Crystal & Symmetry & System & Method & Substitution energy E_sub [eV] \\
\hline
ordered CdS0.5Se0.125Te0.375 & Pm, monoclinic & substitutional oxygen impurity at the sulfur site (site 2 of 4), substituted fraction x = 1/8 & r2SCAN+D4 & 0.03 \\